Task: estimate the DFT-r2SCAN result for cubic Rh₂PdSn in Fm-3m, no. 225.
Answer: unit-cell volume (Z = 4) 247.8 Å³ and volume per atom 15.49 Å³

Q: What does AM05 give for tetragonal CsAgSi₂ in P4₂/mmc, no. 131 (remark: doubtful: it relaxed to a cell whose proportions differ from the given one's by over 8%)?
A: The unit-cell volume is 423.9 Å³, the number of formula units Z is 2 and the volume per atom is 52.99 Å³.

Q: What does PET-MAD-S 1.6+D3(BJ) (machine-learned potential) give for tetragonal RbLi₂F₃ in I4/mmm, no. 139?
A: The volume of the conventional unit cell (Z = 2) is 142.7 Å³.

Q: What does DFT-r2SCAN give for ScW6O12 in R-3?
A: The volume of the unit cell (hexagonal axes, 57 atoms) is 695.4 Å³.

Task: estimate the DFT-r2SCAN result for rhombohedral PbZnTe₂ in R3m, no. 160.
Answer: cell volume (hexagonal axes) 442.4 Å³ and number of formula units Z 3

Q: What does DFT-r2SCAN give for trigonal LaLuAl₂O₆ in P-3m1, no. 164?
A: The unit cell volume is 123.8 Å³, the number of formula units Z is 1 and the volume per atom is 12.38 Å³.

Task: estimate the MACE-MPA-0 (machine-learned potential) result for ScZr3Ru4 in R-3m.
Answer: unit cell volume (hexagonal axes, 24 atoms) 416.2 Å³

Q: What does DFT-PBEsol give for TaNb3As2P2 in Cm?
A: The unit cell volume (16 atoms) is 261.0 Å³.

Task: estimate the MACE-MPA-0 (machine-learned potential) result for trigonal Sc₃YIn₂Ga₃P₉ in P31m, no. 157.
Answer: unit cell volume 344.7 Å³ and number of atoms in the cell 18

Q: What does r2SCAN+D3 give for orthorhombic germanium monosulfide in Pnma, no. 62 (remark: D3 may have made this false)?
A: The cell volume is 172.7 Å³ and the number of formula units Z is 4.

Task: estimate the DFT-r2SCAN result for monoclinic Hf₆N₅ in C2/m, no. 12.
Answer: unit-cell volume (22 atoms) 277.4 Å³

Task: estimate the r2SCAN+rVV10 result for tetragonal Cs₂CrF₆ in I4/mmm, no. 139.
Answer: unit cell volume (Z = 2) 344.3 Å³